crystal	symmetry	method	remark	result
Li2SiTe3	Imm2	DFT-PBEsol	-	conventional cell volume 345.5 Å³; number of formula units Z 2
Ca3Pt2Al	Fd-3m	DFT-r2SCAN	-	unit cell volume (Z = 16) 2133 Å³
Nb4VNi4P4	I4/m	DFT-r2SCAN	-	unit cell volume (Z = 2) 337.0 Å³
Ta₂Nb₃VAsP₅	Cm	DFT-r2SCAN	-	unit-cell volume 377.8 Å³; number of atoms in the cell 24; volume per atom 15.74 Å³
Sr3TiNb2O10	Cmcm	DFT-PBEsol	-	conventional cell volume 830.7 Å³; number of formula units Z 4
Zn₂CdTe₃	Cmc2₁	DFT-r2SCAN	-	unit cell volume (Z = 4) 735.4 Å³
Pb6CdSnTe8	P2/m	DFT-PBEsol	-	unit cell volume (16 atoms) 516.8 Å³
iridium triarsenide	Im3̄	DFT-r2SCAN	-	unit cell volume 617.3 Å³; number of atoms in the cell 32; volume per atom 19.29 Å³
ZnInAlS₄	R3m	r2SCAN+rVV10	-	conventional cell volume (hexagonal axes) 439.3 Å³; number of atoms in the cell 21
strontium pyrotantalate	Cmcm	DFT-PBEsol	-	conventional cell volume 613.6 Å³; number of atoms in the cell 44; volume per atom 13.95 Å³
Zr6CO2	P-31m	DFT-r2SCAN	-	volume of the conventional unit cell 146.3 Å³; number of atoms in the cell 9
Sc₄TiCd₅	P4/mmm	PET-OMat-S (machine-learned potential)	-	volume of the conventional unit cell 216.0 Å³; number of atoms in the cell 10
Hf₄Bi₂SbP	P3̄m1	DFT-r2SCAN	-	cell volume V 185.0 Å³; number of formula units Z 1
Co₁₉O₂₀	P1	r2SCAN+U	-	conventional cell volume (Z = 1) 472.7 Å³
SrAu₂GeTe₄	I222	DFT-r2SCAN	doubtful: it relaxed to a cell whose proportions differ from the given one's by over 8%	cell volume V 524.7 Å³; number of formula units Z 2
3C-metallic silver	-	DFT-PBEsol	-	unit cell volume 66.64 Å³; number of atoms in the cell 4; volume per atom 16.66 Å³
PtSbAs	Pbca	r2SCAN+rVV10	-	conventional cell volume 495.1 Å³; number of atoms in the cell 24; volume per atom 20.63 Å³
Y₃Al₂InN₆	P31m	rev-vdW-DF2	-	cell volume 182.4 Å³; number of formula units Z 1
PtAu₃	P4/mmm	TPSS	-	unit-cell volume 67.51 Å³; number of formula units Z 1
KTlTe2	I4/mcm	BEEF-vdW	-	unit-cell volume (Z = 4) 603.1 Å³; volume per atom 37.69 Å³
Cs₂NaTa₃O₉	P3̄m1	DFT (LDA)	-	cell volume V (15 atoms) 195.5 Å³
LuMgTiH₇	P1̄	r2SCAN+rVV10	-	cell volume (Z = 6) 490.2 Å³; volume per atom 8.170 Å³
La₂Ni₉Al	Cmmm	DFT-r2SCAN	-	unit-cell volume 343.0 Å³; number of formula units Z 2
MgHg2ZnTe4	R3m	DFT-PBEsol	-	unit cell volume (hexagonal axes, 24 atoms) 781.1 Å³
PdAg₆Sn₄Si₆As₁₂	I4̄3m	DFT-r2SCAN	-	unit cell volume (58 atoms) 1328 Å³
Fe₉O₁₄	P2₁/c	r2SCAN+U	-	cell volume (Z = 2) 465.5 Å³; volume per atom 10.12 Å³
Zn₂Ga₂Sn₂BiSb₅	C2	r2SCAN+SOC	-	cell volume (24 atoms) 751.1 Å³
TmAu₃	P6₃/mmc	DFT-PBE	-	volume of the conventional unit cell 158.3 Å³; number of formula units Z 2; volume per atom 19.79 Å³
KNaLi₂Se₂	P4mm	DFT-PBEsol	-	cell volume V (6 atoms) 131.5 Å³; volume per atom 21.92 Å³
Cd₂Hg₂STe₃	Pmm2	DFT (LDA)	-	unit cell volume (8 atoms) 250.0 Å³; volume per atom 31.25 Å³
PtCu₅Al₆	Pmmm	DFT-r2SCAN	-	unit cell volume (12 atoms) 158.7 Å³
NiC₈H₁₂S₄	P1̄	r2SCAN+rVV10	-	conventional cell volume 271.2 Å³; number of formula units Z 1